Formula	Space group	Theory	Calculated band gap [eV]
CaBi4O9	P2/c, monoclinic	r²SCAN	1.44